Simulation summary

orthorhombic TlFeHfS₃ (thallium iron hafnium sulfide) in Cmcm by r2SCAN → Tl-site V_zz -4.84 ×10²¹ V/m², Tl quadrupolar asymmetry parameter η_Q 0.05, Fe-site V_zz 3.05 ×10²¹ V/m², Fe quadrupolar asymmetry parameter η_Q 0.43, Hf-site V_zz 5.22 ×10²¹ V/m², Hf quadrupolar asymmetry parameter η_Q 0.79
C13H15NO4Zn in P-1 by r²SCAN+rVV10 → N-site V_zz -6.02 ×10²¹ V/m², N quadrupolar asymmetry parameter η_Q 0.10, absolute value of the nuclear quadrupole coupling constant of nitrogen 2.98 MHz, highest pure quadrupole resonance frequency of nitrogen 2.30 MHz, Zn-site V_zz 5.01 ×10²¹ V/m², Zn quadrupolar asymmetry parameter η_Q 0.76
Rb3KAu2As2 in Pm by r²SCAN+rVV10 → K-site V_zz -0.79 ×10²¹ V/m², K quadrupolar asymmetry parameter η_Q 0.65, absolute value of the nuclear quadrupole coupling constant of potassium 1.15 MHz, highest pure quadrupole resonance frequency of potassium 0.616 MHz
monoclinic Pt₂As (platinum arsenide) in C2/m by r2SCAN → As-site V_zz 5.81 ×10²¹ V/m², As quadrupolar asymmetry parameter η_Q 0.82, absolute value of the nuclear quadrupole coupling constant of arsenic 43.7 MHz, highest pure quadrupole resonance frequency of arsenic 24.2 MHz
triclinic Na₂YHgF₈ (sodium yttrium mercury fluoride) in P1̄ by r2SCAN → Na-site V_zz 0.45 ×10²¹ V/m², Na quadrupolar asymmetry parameter η_Q 0.57, absolute value of the nuclear quadrupole coupling constant of sodium 1.13 MHz, highest pure quadrupole resonance frequency of sodium 0.592 MHz, Y-site V_zz 8.97 ×10²¹ V/m², Y quadrupolar asymmetry parameter η_Q 0.65
CrMn2Fe6 in C2/m by r2SCAN → Cr-site V_zz 0.59 ×10²¹ V/m², Cr quadrupolar asymmetry parameter η_Q 0.18, absolute value of the nuclear quadrupole coupling constant of chromium 2.15 MHz, highest pure quadrupole resonance frequency of chromium 1.08 MHz, Mn-site V_zz 1.77 ×10²¹ V/m², Mn quadrupolar asymmetry parameter η_Q 0.55
LiSiON in Pca21 by r2SCAN → Li-site V_zz 0.161 ×10²¹ V/m², Li quadrupolar asymmetry parameter η_Q 0.36, absolute value of the nuclear quadrupole coupling constant of lithium 0.155 MHz, highest pure quadrupole resonance frequency of lithium 0.079 MHz, Si-site V_zz -2.66 ×10²¹ V/m², Si quadrupolar asymmetry parameter η_Q 0.19
sulfoapatite Ba₁₀(PO₄)₆S by r2SCAN → P-site V_zz 0.51 ×10²¹ V/m², P quadrupolar asymmetry parameter η_Q 0.37, S-site V_zz 4.10 ×10²¹ V/m², S quadrupolar asymmetry parameter η_Q 0.00, absolute value of the nuclear quadrupole coupling constant of sulfur 6.89 MHz, highest pure quadrupole resonance frequency of sulfur 3.44 MHz
triclinic LiPbP₃O₉ in P1̄ by r2SCAN → Li-site V_zz -0.075 ×10²¹ V/m², Li quadrupolar asymmetry parameter η_Q 0.33, absolute value of the nuclear quadrupole coupling constant of lithium 0.073 MHz, highest pure quadrupole resonance frequency of lithium 0.037 MHz, Pb-site V_zz 9.98 ×10²¹ V/m², Pb quadrupolar asymmetry parameter η_Q 0.20
BaMnFeAs2 in I-4m2 by r2SCAN → Ba-site V_zz -4.83 ×10²¹ V/m², Ba quadrupolar asymmetry parameter η_Q 0.56, absolute value of the nuclear quadrupole coupling constant of barium 27.6 MHz, highest pure quadrupole resonance frequency of barium 14.5 MHz, Mn-site V_zz 3.49 ×10²¹ V/m², Mn quadrupolar asymmetry parameter η_Q 0.02
monoclinic Na₃ThI₇ (sodium thorium iodide) in Cm by r²SCAN+rVV10 → Th-site V_zz 4.55 ×10²¹ V/m², Th quadrupolar asymmetry parameter η_Q 0.11, absolute value of the nuclear quadrupole coupling constant of thorium 342 MHz, highest pure quadrupole resonance frequency of thorium 102 MHz
NbRh3Sn2 in Imma by r2SCAN → Nb-site V_zz -1.41 ×10²¹ V/m², Nb quadrupolar asymmetry parameter η_Q 0.19, absolute value of the nuclear quadrupole coupling constant of niobium 10.9 MHz, highest pure quadrupole resonance frequency of niobium 1.81 MHz
orthorhombic Ca₃ZnP (calcium zinc phosphide) in Pnma by r²SCAN+rVV10 → Zn-site V_zz -1.73 ×10²¹ V/m², Zn quadrupolar asymmetry parameter η_Q 0.83, absolute value of the nuclear quadrupole coupling constant of zinc 5.10 MHz, highest pure quadrupole resonance frequency of zinc 1.39 MHz, P-site V_zz -1.40 ×10²¹ V/m², P quadrupolar asymmetry parameter η_Q 0.40
orthorhombic ScHf₂Ni₄Si₄ (scandium hafnium nickel silicide) in Immm by r2SCAN → Sc-site V_zz 0.64 ×10²¹ V/m², Sc quadrupolar asymmetry parameter η_Q 0.96, absolute value of the nuclear quadrupole coupling constant of scandium 3.41 MHz, highest pure quadrupole resonance frequency of scandium 0.658 MHz, Hf-site V_zz -11.1 ×10²¹ V/m², Hf quadrupolar asymmetry parameter η_Q 0.80
tetragonal La₂Sc₄Si₃O₂ in I4/mmm by r2SCAN → La-site V_zz 0.18 ×10²¹ V/m², La quadrupolar asymmetry parameter η_Q 0.00, absolute value of the nuclear quadrupole coupling constant of lanthanum 0.918 MHz, highest pure quadrupole resonance frequency of lanthanum 0.197 MHz, Sc-site V_zz -2.72 ×10²¹ V/m², Sc quadrupolar asymmetry parameter η_Q 0.21
tetragonal Pd₈Sn₂Te (palladium tin telluride) in I4/mmm by r2SCAN → Sn-site V_zz -3.19 ×10²¹ V/m², Sn quadrupolar asymmetry parameter η_Q 0.00
tetragonal Mg₂Pt₅CuB₂ (magnesium platinum copper boride) in P4/mbm by r2SCAN → Mg-site V_zz 0.60 ×10²¹ V/m², Mg quadrupolar asymmetry parameter η_Q 0.56, absolute value of the nuclear quadrupole coupling constant of magnesium 2.90 MHz, highest pure quadrupole resonance frequency of magnesium 0.825 MHz, Cu-site V_zz -0.42 ×10²¹ V/m², Cu quadrupolar asymmetry parameter η_Q 0.00
Pd3Sn2P in Cmc21 by r2SCAN → Sn-site V_zz 17.6 ×10²¹ V/m², Sn quadrupolar asymmetry parameter η_Q 0.83, P-site V_zz -2.83 ×10²¹ V/m², P quadrupolar asymmetry parameter η_Q 0.95
hexagonal Y-Rh-Pd-Sn compound Y₃Rh₂PdSn₃ in P6̄2m by r2SCAN → Y-site V_zz 3.86 ×10²¹ V/m², Y quadrupolar asymmetry parameter η_Q 0.39, Rh-site V_zz 17.7 ×10²¹ V/m², Rh quadrupolar asymmetry parameter η_Q 0.00, Pd-site V_zz 6.51 ×10²¹ V/m², Pd quadrupolar asymmetry parameter η_Q 0.00
monoclinic FeBrO₂ in P2/c by r²SCAN+U → O-site V_zz 7.03 ×10²¹ V/m², O quadrupolar asymmetry parameter η_Q 0.19, absolute value of the nuclear quadrupole coupling constant of oxygen 4.35 MHz, highest pure quadrupole resonance frequency of oxygen 1.30 MHz
trigonal W₃MoTe₂Se₆ in P3m1 by r²SCAN+rVV10 → Mo-site V_zz -7.88 ×10²¹ V/m², Mo quadrupolar asymmetry parameter η_Q 0.00, absolute value of the nuclear quadrupole coupling constant of molybdenum 4.19 MHz, highest pure quadrupole resonance frequency of molybdenum 1.26 MHz
monoclinic Tl₂AlCr₂Te₆ (thallium aluminum chromium telluride) in C2/m by r²SCAN+rVV10 → Tl-site V_zz -7.80 ×10²¹ V/m², Tl quadrupolar asymmetry parameter η_Q 0.14, Al-site V_zz -0.59 ×10²¹ V/m², Al quadrupolar asymmetry parameter η_Q 0.43, absolute value of the nuclear quadrupole coupling constant of aluminum 2.08 MHz, highest pure quadrupole resonance frequency of aluminum 0.602 MHz
tetragonal Sc-Fe-Al compound ScFe₂Al₄ in I4/mmm by r2SCAN → Al-site V_zz -1.58 ×10²¹ V/m², Al quadrupolar asymmetry parameter η_Q 0.50, absolute value of the nuclear quadrupole coupling constant of aluminum 5.61 MHz, highest pure quadrupole resonance frequency of aluminum 1.61 MHz
tetragonal Rh₄Zn₃Ge (rhodium zinc germanide) in I4/mmm by r2SCAN → Rh-site V_zz 2.53 ×10²¹ V/m², Rh quadrupolar asymmetry parameter η_Q 0.90, Ge-site V_zz 0.37 ×10²¹ V/m², Ge quadrupolar asymmetry parameter η_Q 0.00, absolute value of the nuclear quadrupole coupling constant of germanium 1.77 MHz, highest pure quadrupole resonance frequency of germanium 0.295 MHz
KPb2SbCl8 in P2/m by r²SCAN+rVV10 → Sb-site V_zz 1.66 ×10²¹ V/m², Sb quadrupolar asymmetry parameter η_Q 0.70, absolute value of the nuclear quadrupole coupling constant of antimony 21.8 MHz, highest pure quadrupole resonance frequency of antimony 6.07 MHz
orthorhombic SrCu₂O₃ (strontium copper oxide) in Cmmm by r2SCAN → Sr-site V_zz -4.66 ×10²¹ V/m², Sr quadrupolar asymmetry parameter η_Q 0.00, absolute value of the nuclear quadrupole coupling constant of strontium 34.4 MHz, highest pure quadrupole resonance frequency of strontium 5.73 MHz, Cu-site V_zz 2.54 ×10²¹ V/m², Cu quadrupolar asymmetry parameter η_Q 0.59
tetragonal Cs₃CuF₇ (cesium copper fluoride) in P4/mbm by r2SCAN → Cu-site V_zz 11.1 ×10²¹ V/m², Cu quadrupolar asymmetry parameter η_Q 0.01, absolute value of the nuclear quadrupole coupling constant of copper 59.1 MHz, highest pure quadrupole resonance frequency of copper 29.5 MHz
triclinic C₁₇H₁₆Br₂N₂O₂Zn in P1̄ by r²SCAN+rVV10 → Zn-site V_zz 4.93 ×10²¹ V/m², Zn quadrupolar asymmetry parameter η_Q 0.48, absolute value of the nuclear quadrupole coupling constant of zinc 14.5 MHz, highest pure quadrupole resonance frequency of zinc 4.19 MHz
SrPu4O12 in C2/m by r²SCAN+U → Sr-site V_zz 4.36 ×10²¹ V/m², Sr quadrupolar asymmetry parameter η_Q 0.98, absolute value of the nuclear quadrupole coupling constant of strontium 32.1 MHz, highest pure quadrupole resonance frequency of strontium 4.91 MHz
tetragonal Y-Au-In compound YAu₄In in P4/mmm by r2SCAN → Y-site V_zz -3.64 ×10²¹ V/m², Y quadrupolar asymmetry parameter η_Q 0.09, In-site V_zz -4.60 ×10²¹ V/m², In quadrupolar asymmetry parameter η_Q 0.06, absolute value of the nuclear quadrupole coupling constant of indium 85.9 MHz, highest pure quadrupole resonance frequency of indium 14.3 MHz
orthorhombic Y-Ni-Ga-Al compound YNiGa₂Al₂ in Cmcm by r2SCAN → Y-site V_zz 6.88 ×10²¹ V/m², Y quadrupolar asymmetry parameter η_Q 0.27, Ni-site V_zz 2.39 ×10²¹ V/m², Ni quadrupolar asymmetry parameter η_Q 0.54, absolute value of the nuclear quadrupole coupling constant of nickel 9.35 MHz, highest pure quadrupole resonance frequency of nickel 4.90 MHz
monoclinic Rb₂Bi₂(SeO₃)₃F₂ in Cm by r2SCAN → F-site V_zz 6.86 ×10²¹ V/m², F quadrupolar asymmetry parameter η_Q 0.07